Simulation summary

At the HSE06 level, Sb replacing Fe in tetragonal FeIn2O4 (space group I41/amd) (substitution level 1/4) (remark: doubtful: it includes the strain energy of another functional's geometry) shows a substitution energy of 3.20 eV.
According to r²SCAN, cubic Sc4Rh7Si6 (space group Im-3m) (remark: metallic, and in good metals electrons carry most of the heat) has a bulk over shear modulus of 1.72, a longitudinal sound speed of 6.65 km/s, a transverse sound speed of 3.81 km/s, a mean sound speed of 4.23 km/s, a Debye temperature of 510 K and a minimum lattice thermal conductivity of 1.3 W/(m K).